Simulation summary

| compound | symmetry | theory | remark | result |
|---|---|---|---|---|
| Ba1 Ni2 O6 Te1 | P-31m | r²SCAN+U | - | magnetic moment per formula unit 0.00 μB |
| C18H14O2N4 | C2/c | r²SCAN+D4 | - | net moment per formula unit 0.00 μB |
| Fe1 Mn1 Se3 | P21/m | DFT-PBEsol | another spin order may be lower | magnetic moment 3.84 μB/formula unit |
| LaRe4Si2 | Cmmm | DFT-r2SCAN | - | magnetic moment 0.00 μB/formula unit |
| lanthanum nickel manganite (La2NiMnO6) | I4/m | r²SCAN+U | - | magnetic moment per formula unit 5.0 μB |
| Mo1 S2 Te2 Ti1 | P-6m2 | optB88-vdW | - | net magnetic moment 0.20 μB/formula unit |
| Fe2 Os1 Pt1 | P4/mmm | DFT-PBE | - | net magnetic moment 0.00 μB/formula unit |
| Hf3 P8 U4 | R-3m | DFT-r2SCAN | - | total magnetic moment 0.00 μB/formula unit |